Calculated properties

formula; space group; method; result
La2Ni3CuP4; P-4m2; DFT (r2SCAN); mean atomic volume 15.7 Å³ per atom
K3Zn2HF6; I4/mmm; DFT (r2SCAN); "conduction-band effective mass parallel to the ab plane 0.57 mₑ; electron mass parallel to the c-axis 0.66 mₑ"